compound & symmetry & case & theory & substitution energy [eV] \\
\hline
Ag2ZnSnTe4 & I-42m & Cu substituting for Zn, 1 in 4 & PET-MAD-S 1.6 (machine-learned potential) & 1.0 \\